Calculated properties

[r2SCAN] Li2Mn2GaTe5 in C2/m: volume of the conventional unit cell (40 atoms) = 1218 Å³, volume per atom = 30.45 Å³